First-principles data

We ran r2SCAN+rVV10 on BaH3BO4 [P63, no. 173] and found that its cell volume V is 183.2 Å³ and its number of formula units Z is 2. When Gd2PBr2 [P3m1, no. 156] is calculated with r2SCAN+rVV10, the cell volume V (Z = 1) is 137.9 Å³. When Pb4Hg2Se4TeS [Cm, no. 8] is calculated with HSE12, the cell volume V is 821.5 Å³ and the number of formula units Z is 2. When YbZnSi [P63/mmc, no. 194] is calculated with DFT (r2SCAN), the cell volume V (Z = 2) is 116.6 Å³. When HfW4Si3C8 [P3m1, no. 156] is calculated with MS-B86bl, the cell volume V (16 atoms) is 196.5 Å³ and the volume per atom is 12.28 Å³. When LaRuAl [P4/nmm, no. 129] is calculated with DFT (r2SCAN), the cell volume V (Z = 2) is 128.2 Å³. When Ni2AgSn [Ama2, no. 40] is calculated with DFT-PBEsol, the cell volume V is 228.4 Å³ and the number of atoms in the cell is 16. When Y2InSn3 [Amm2, no. 38] is calculated with DFT (r2SCAN), the cell volume V (12 atoms) is 313.6 Å³. We ran DFT (LDA) on Sc3S [Cmcm] and found that its cell volume V (16 atoms) is 295.8 Å³. When cubic gallium antimonide is calculated with PET-OMat-S+D3(BJ) (machine-learned potential), the cell volume V is 230.3 Å³ and the number of atoms in the cell is 8. When palladium tetrafluoride (PdF4) [I41md, no. 109] is calculated with SevenNet-0 (machine-learned potential), the cell volume V is 265.7 Å³ and the number of formula units Z is 4. We ran PET-MAD-S 1.6 (machine-learned potential) on InSeS [P21/c, no. 14] and found that its cell volume V (12 atoms) is 316.0 Å³.